Computed values

BiSbSe3 [R3m]; PET-OMAD-S+D3(BJ) (machine-learned potential); conventional cell volume (hexagonal axes): 385.2 Å³; number of formula units Z: 3
C9H4I2OS2 [P21/c]; r²SCAN+rVV10; cell volume V (72 atoms): 1160 Å³
C2N3Ti4V [R-3m]; r2SCAN; unit cell volume (hexagonal axes, 30 atoms): 284.4 Å³
F3LiV [I4122]; r2SCAN; unit-cell volume (Z = 8): 657.2 Å³
F6SnZn [Fm-3m]; PET-MAD-S 1.6 (machine-learned potential); conventional cell volume: 504.0 Å³; number of formula units Z: 4; volume per atom: 15.75 Å³
HfVO4 [P-421m]; PBEsol; cell volume (Z = 2): 133.6 Å³; volume per atom: 11.13 Å³
NbSnTi2 [Cmcm]; r2SCAN; cell volume V: 287.7 Å³; number of atoms in the cell: 16
LaPd5 [P6/mmm]; RPBE; unit cell volume (6 atoms): 115.9 Å³
PdPtW6 [P4/mmm]; PBE; unit cell volume: 126.7 Å³; number of atoms in the cell: 8
As2CaRh [Cmcm]; r2SCAN; unit cell volume: 320.3 Å³; number of atoms in the cell: 16
C4ReTi3 [R-3m]; r2SCAN; cell volume V (hexagonal axes, Z = 3): 241.4 Å³; volume per atom: 10.06 Å³
CuZn [P4mm]; vdW-DF2; cell volume (6 atoms): 84.01 Å³; volume per atom: 14.00 Å³
C15 Co2Ti [Fd-3m]; HISS+SOC; conventional cell volume (Z = 8): 279.6 Å³; volume per atom: 11.65 Å³
Ba2O7Sb2 [Imma]; HSE06; unit cell volume: 647.2 Å³; number of atoms in the cell: 44
HfTi2 [P6/mmm]; r2SCAN; conventional cell volume: 57.42 Å³; number of atoms in the cell: 3
Al3InO10P2 [P1]; r2SCAN; conventional cell volume (16 atoms): 164.2 Å³; volume per atom: 10.26 Å³